| Compound | Space group | System | Functional | Remark | Highest zone-center phonon [cm-1] |
|---|---|---|---|---|---|
| Hg3 Mg5 S5 Se3 | P3m1, trigonal | - | PET-MAD-S 1.6 (machine-learned potential) | without LO-TO splitting | 381 |
| MgPt2Ga | P4/mmm | - | DFT (r2SCAN) | without LO-TO splitting | 300 |
| BaAgBiS3 | P21/m | - | r2SCAN+rVV10 | without LO-TO splitting | 266 |
| beta-Cu2P2O7 | C2/m | - | DFT (r2SCAN) | has imaginary modes; without LO-TO splitting | 1132 |
| Bi1 Lu2 O6 Y1 | R3, rhombohedral | on the lattice of Lu2BiSbO6 | DFT-PBEsol | without LO-TO splitting | 553 |
| CdSc2Se4 | Fd-3m | - | r2SCAN+rVV10 | without LO-TO splitting | 304 |
| Sc3Ga2N5 | C2/m | - | DFT (r2SCAN) | without LO-TO splitting | 650 |
| KIrS2 | R-3m | - | r2SCAN+D3(BJ)-ATM | without LO-TO splitting | 351 |